Within r2SCAN+rVV10, orthorhombic K₂SrCdSb₂ in #26 is found to have a volume of the conventional unit cell of 397.6 Å³, a number of atoms in the cell of 12 and a volume per atom of 33.13 Å³.
Within DFT (PBEsol), monoclinic AgCa₂Br₅ in #15 is found to have a unit cell volume (32 atoms) of 850.7 Å³.
Within r2SCAN meta-GGA, monoclinic Ni₆Pt in #12 is found to have a unit-cell volume (Z = 2) of 159.2 Å³.
In2Ga3P5 in R3m was studied in r2SCAN meta-GGA, where its unit cell volume (hexagonal axes, 30 atoms) equals 672.2 Å³ and its volume per atom equals 22.41 Å³.
tetragonal U₂Fe₂Sn in #127 was studied in r2SCAN meta-GGA, where its unit cell volume equals 190.6 Å³, its number of atoms in the cell equals 10 and its volume per atom equals 19.06 Å³.
tetragonal V₂Al in #139 was studied in HSE06 hybrid DFT, where its unit-cell volume (Z = 2) equals 83.34 Å³.
monoclinic K₂B₃C₂N in #5 was studied in r2SCAN+rVV10, where its unit-cell volume equals 345.0 Å³ and its number of formula units Z equals 2.
monoclinic Y₂SnSe₄ in #12 was studied in DFT (PBEsol), where its cell volume equals 402.2 Å³ and its number of atoms in the cell equals 14.
Within MS0, rock-salt tin(II) selenide in #225 is found to have a unit cell volume of 214.6 Å³ and a number of formula units Z of 4.
rhombohedral Ba₅Mn₃Ru₂O₁₅ in #166 was studied in r2SCAN+U, where its volume of the unit cell (hexagonal axes) equals 1008 Å³ and its number of formula units Z equals 3.
rhombohedral Ca₂Si₂I in #166 was studied in r2SCAN+rVV10, where its volume of the conventional unit cell (hexagonal axes) equals 375.0 Å³ and its number of atoms in the cell equals 15.
Within vdW-DF2, orthorhombic copper(II) telluride is found to have a cell volume V of 108.5 Å³, a number of formula units Z of 2 and a volume per atom of 27.12 Å³.
Within r2SCAN+rVV10, monoclinic PtV₂S₆ in #12 is found to have a volume of the conventional unit cell (Z = 2) of 316.3 Å³.
VPt2Sb3 in Imm2 was studied in r2SCAN+rVV10, where its volume of the unit cell equals 1518 Å³ and its number of formula units Z equals 12.
Within GFN1-xTB (tight binding), In2GaAl2P5 in R3m is found to have a unit cell volume (hexagonal axes, 30 atoms) of 704.0 Å³.
Within DFT-LDA, tetragonal stannic oxide (SnO₂) in #137 is found to have a conventional cell volume of 67.56 Å³, a number of atoms in the cell of 6 and a volume per atom of 11.26 Å³.
Within MACE-MPA-0 (machine-learned potential), bcc Sn in Im-3m is found to have a unit cell volume (2 atoms) of 54.69 Å³ and a volume per atom of 27.34 Å³.
Within r2SCAN meta-GGA, NaScGe₂O₆ pyroxene is found to have a unit cell volume (Z = 4) of 496.8 Å³.
Within DFT (PBEsol), tetragonal Na₂YbCl₄ in #139 is found to have a unit cell volume (14 atoms) of 400.9 Å³ and a volume per atom of 28.64 Å³.
rhombohedral La₂GeTe in #166 was studied in DFT (PBE), where its unit cell volume (hexagonal axes, Z = 3) equals 393.7 Å³ and its volume per atom equals 32.81 Å³.
Within DFT (PBEsol), tetragonal Al₂TeSe₄ in #87 is found to have a unit cell volume of 351.2 Å³ and a number of formula units Z of 2.
AlB2-type chromium diboride was studied in rVV10, where its conventional cell volume equals 23.11 Å³ and its number of formula units Z equals 1.
Within PET-OMat-S (machine-learned potential), rhombohedral ditantalum nitride (Ta₂N) in #166 is found to have a conventional cell volume (hexagonal axes) of 121.1 Å³ and a number of formula units Z of 3.
CsCl-type uranium antimonide was studied in r2SCAN meta-GGA, where its unit cell volume equals 53.12 Å³, its number of atoms in the cell equals 2 and its volume per atom equals 26.56 Å³.